Calculations on double perovskite calcium magnesium tungstate with HSE06 yield a median energy of optical transitions of 9.828 eV.
Calculations on cubic ordered Mg₀.₇₅Cd₀.₂₅S (P4̄3m, cubic) with G0W0+BSE yield a median energy of optical transitions of 6.957 eV.
Calculations on trigonal KAgPtF₆ (P312, trigonal) ((0001) biaxial strain, ε = -2%) with r2SCAN yield a median energy of optical transitions of 7.809 eV, a strain energy Es of 2.400 meV atom⁻¹ and an average of the two in-plane principal stresses (tension taken as positive) of -1.086 GPa.
With mBJ, we obtain for tetragonal Hf₂ZrSiO₈ (P4̄2m, tetragonal) a median energy of optical transitions of 10.62 eV.
Calculations on Y2ZnSnO6 (C2/m) (at 7.5 GPa) with r2SCAN yield a median energy of optical transitions of 9.278 eV.
Calculations on orthorhombic Be₂TeO (Cmmm, orthorhombic) with HSE06 yield a median energy of optical transitions of 6.720 eV.
With r2SCAN, we obtain for orthorhombic zinc germanium diphosphide (ZnGeP₂) (Aem2, orthorhombic) a median energy of optical transitions of 4.241 eV and an E − E(I4̄2d ordering) of 34.94 meV atom⁻¹.
With r2SCAN, we obtain for 8H-carborundum (+1.8% [112̄0]/[11̄00] shear strain) a median energy of optical transitions of 8.005 eV, a strain energy Es of 2.162 meV atom⁻¹ and a τ of 3.720 GPa.
Calculations on cubic calcium titanium trioxide (Pm3̄m, cubic) with r2SCAN yield a median energy of optical transitions of 6.418 eV.
With TM, we obtain for orthorhombic In₅Sb₃S₃ (Pmm2, orthorhombic) a median energy of optical transitions of 3.393 eV.